* rhombohedral Sr-Ag-In compound Sr3Ag7In2 (R-3m, no. 166): DFT-r2SCAN unscreened plasma frequency 3.38 eV, root mean square (RMS) electron velocity on the Fermi surface 4.44 ×10⁵ m/s, resistivity–mean free path product (ρλ) 22.2 ×10⁻¹⁶ Ω m², lowest plasma frequency ωp 3.30 eV, largest principal value of ωp 3.53 eV, resistivity scaling figure of merit ρλ for the best axis 21.7 ×10⁻¹⁶ Ω m²
* amorphous Ta0.8Hf0.2O2.4 on Si: r2SCAN with hybrid band edges (remark: a learned potential made the glass; this method failed its lab check) barrier height for electrons going from Si to Ta0.8Hf0.2O2.4 0.669 eV, barrier height for holes going from Si to Ta0.8Hf0.2O2.4 3.971 eV
* rhombohedral Ba2CaB6O12 (R-3, no. 148), electrons: r2SCAN + SOC thermoelectric power at room temperature and a carrier density of 1e+18 cm⁻³ -423 μV K⁻¹, thermoelectric power at room temperature and a carrier density of 1e+19 cm⁻³ -230 μV K⁻¹, thermoelectric power at room temperature and a carrier density of 1e+20 cm⁻³ -78 μV K⁻¹
* monoclinic In2NpCl4F2 (C2/m, no. 12): r2SCAN+rVV10 modulus of the Np atomic spin moment with SO coupling 2.41 μB, total spin moment (SOC included) 2.87 μB per formula unit
* rhombohedral LaGaF (lanthanum gallium fluoride) (R-3m, no. 166): DFT-r2SCAN calculated Eg 0.42 eV
* tetragonal Ba2InBi2F (barium indium bismuth fluoride) (P42/mcm, no. 132), (211)-oriented surface: r2SCAN+rVV10 surface energy γ 0.55 J m-2
* triclinic Mn-Co-Pt-Ni compound MnCoPtNi (P-1, no. 2): DFT (LDA) calculated Eg 0.00 eV
* V2Pt3Zn (P4/mmm), -0.75% uniaxial strain along [001]: DFT-HSE06 V/N 13.9 Å³/atom